Simulation summary

Formula	Symmetry	Method	Result
Pa2NpO7	R-3m, #166	r²SCAN	neptunium site moment 2.64 Bohr magnetons
KNaPuCl6	P-31c, #163	r2SCAN+U	plutonium site moment 3.86 Bohr magnetons
Ti2FeNi	Fm-3m	r²SCAN	titanium site moment -0.33 Bohr magnetons; iron site moment 1.59 Bohr magnetons; nickel site moment 0.52 Bohr magnetons
Ba2CrPuO6	Fm-3m, #225	r2SCAN+U	chromium site moment 2.44 Bohr magnetons; plutonium site moment -2.64 Bohr magnetons